At the r2SCAN+rVV10 with HSE06 band edges level, a HfSiS contact to 1L-InSe (remark: this method failed a lab check: a barrier's change between two contacts, against spectra) shows an electron barrier of 0.647 eV and a hole barrier of 1.765 eV.

At the HSE06 hybrid DFT level, In in place of Ga at the interface of NiAl(001) on GaAs(001) (1.56×10¹⁴ per cm²) (remark: an idealized interface; the same calculation in r2SCAN failed its lab check on Si and Ge) shows an electron barrier of 0.72 eV and a hole barrier of 0.63 eV.

According to r2SCAN+rVV10 with HSE06 band edges, NiAl(110) on LiF(001) (rock salt structure) has an electron barrier of 5.63 eV.

According to r2SCAN+rVV10 with HSE06 band edges, monolayer α-In2Se3 (octahedral In down) on Al(100) (remark: the sheet didn't stay whole; this method failed a lab check: a barrier's change between two contacts, against spectra) has an electron barrier of 0.271 eV and a hole barrier of 1.267 eV.

At the r2SCAN+rVV10 with HSE06 band edges level, NaBiO3(0001) covered by TiSb2(112) (remark: this method failed a lab check: a barrier's change between two metals on one substrate) shows an electron barrier of -0.75 eV and a hole barrier of 3.38 eV.

According to r2SCAN+rVV10 with HSE06 band edges, Ca2Sn(001) covered by YPt3(100) (remark: this method failed a lab check: a barrier's change between two metals on one substrate) has an electron barrier of 0.52 eV and a hole barrier of -0.14 eV.

At the r2SCAN+rVV10 with HSE06 band edges level, monolayer GaTe on NiAl(110) (remark: this method failed a lab check: a barrier's change between two contacts, against spectra) shows an electron barrier of 0.473 eV and a hole barrier of 1.65 eV.

At the r2SCAN+rVV10 with HSE06 band edges level, Pm-3m NdZn(110) on I41/amd TiO2(101) (remark: this method failed a lab check: a barrier's change between two metals on one substrate; 4f levels left out) shows an electron barrier of 0.07 eV and a hole barrier of 3.52 eV.